P42/mnm RuO2(100) on Pm-3m SrZrO3(100); r²SCAN+rVV10 with HSE06 band edges (remark: this method failed a lab check: a barrier's change between two metals on one substrate); electron barrier: 2.88 eV; hole barrier: 1.97 eV
TiGa3 on AlGaN2(000-1); r²SCAN with HSE06 band edges (remark: this method failed its lab check); electron barrier: 1.14 eV; hole barrier: 3.04 eV
rhombohedral nickel carbide (01-12) deposited on tetragonal tin dioxide (100); r²SCAN+rVV10 with HSE06 band edges (remark: this method failed a lab check: a barrier's change between two metals on one substrate); electron barrier: -0.0546 eV; hole barrier: 2.91 eV
Mg2Au on a 6H-SiC (0001) substrate; r²SCAN with HSE06 band edges (remark: this method failed its lab check); electron barrier: 0.98 eV; hole barrier: 1.93 eV
indium (101) deposited on disilicon dinitride oxide (110); r²SCAN+rVV10 with HSE06 band edges; electron barrier: 4.25 eV
I41/amd Sn(101) on R-3m RbLuO2(10-14), fit 3; r²SCAN+rVV10 with HSE06 band edges (remark: this method failed a lab check: a barrier's change between two metals on one substrate); electron barrier: 1.98 eV; hole barrier: 3.19 eV
beryllium on a boron arsenide (110) substrate; r²SCAN with HSE06 band edges (remark: this method failed a lab check: a barrier's change between two contacts on one III–V crystal; this method failed a lab check: a barrier's change between two nitrides or other such compounds on Si or Ge); electron barrier: 1.24 eV; hole barrier: 0.524 eV
pentatitanium trisilicide on an indium phosphide (001) substrate; r²SCAN with HSE06 band edges (remark: this method failed a lab check: a barrier's change between two contacts on one III–V crystal; this method failed a lab check: a barrier's change between two nitrides or other such compounds on Si or Ge); electron barrier: 0.51 eV; hole barrier: 0.83 eV
monoclinic tantalum diantimonide (20-1) deposited on cubic potassium chloride (100); r²SCAN+rVV10 with HSE06 band edges (remark: this method failed a lab check: a barrier's change between two metals on one substrate); electron barrier: 4.01 eV; hole barrier: 2.58 eV
Pd3Sn on a c-BN (001) substrate; r²SCAN with HSE06 band edges (remark: this method failed its lab check); electron barrier: 3.40 eV; hole barrier: 2.38 eV
hexagonal LaCu2 (0001) deposited on rhombohedral alumina (0001); r²SCAN+rVV10 with HSE06 band edges (remark: this method failed a lab check: a barrier's change between two metals on one substrate); electron barrier: 2.56 eV; hole barrier: 5.64 eV
hexagonal zinc (0001) deposited on tetragonal Ca2ZnN2 (001); r²SCAN+rVV10 with HSE06 band edges (remark: this method failed a lab check: a barrier's change between two metals on one substrate); electron barrier: 0.78 eV; hole barrier: 0.82 eV